DFT results

crystal, symmetry, system, theory, remark, result
ZnInNS, Pmn21, -, r²SCAN+rVV10, -, formation energy -0.52 eV/atom
Li4Ti4Pt4Al3Ga, I4mm, -, DFT-HSE06, doubtful: it includes the strain energy of another functional's geometry, formation energy -0.61 eV/atom
Rh4Ni5, I4/mmm, -, DFT-r2SCAN, -, N(E) within ~0.2 eV of E_F 0.949 states/eV per atom; electron spin polarization in an energy window around E_F -27.62 %; largest atomic spin magnetic moment 0.876 μB
Zr6C5, C2/c, -, DFT-r2SCAN, -, formation energy -0.97 eV/atom
Ba2Ag3InSn4(101) surface, C2, -, DFT-r2SCAN, -, work function φ 3.88 eV
Sr2Sb2O2S3, C2/m, -, DFT-r2SCAN, -, cell volume per atom 22.0 Å^3/atom
GdTiSbO6, P312, -, DFT-r2SCAN, -, E_form of the lowest-energy stoichiometric antisite pair -0.25 eV
Y2TeS, R-3m, -, optB88-vdW, -, N(E) within ~0.2 eV of E_F 0.375 states/eV per atom; average v_F 3.610 10⁵ m/s
LaFe4Sn6, I-42m, -, DFT-r2SCAN, -, d ln M/d ln V 0.77; bulk modulus 74.2 GPa
LuSe, R3m, -, DFT-r2SCAN, -, magnetic moment per atom 0.00 μB/atom
A15 Nb3Pt(100) surface, -, -, DFT-r2SCAN, -, surface energy γ 2.51 J m⁻²
Sr3CoScO6, R-3c, at 300 K, r²SCAN+U, -, median speed of heat-carrying phonons along the lowest-κ direction 2.7 km/s; median lifetime of heat-carrying phonons along the direction of lowest thermal conductivity 9.8 ps
complex perovskite Ca3MgNb2O9, -, -, DFT-r2SCAN, -, cell volume per atom 11.9 Å^3/atom
K4Cu2SbAs, Amm2, at T = 300 K, r²SCAN+rVV10, -, heat-carrier mean free path (median) 14 nm; κ-weighted median phonon speed 2.1 km/s; median heat-carrier lifetime 6.1 ps
CsCl-type RhIn, -, -1% biaxial strain parallel to (001), HSE03, -, min. optical phonon freq. at Γ (imag. as negative) 169.2 1/cm
YAgZn11, C2/m, -, DFT-r2SCAN, -, elastic modulus c44 75.8 GPa; elastic modulus c55 55.2 GPa; elastic modulus c66 52.6 GPa; elastic modulus c15 2.6 GPa; elastic modulus c25 1.0 GPa; elastic modulus c35 -0.4 GPa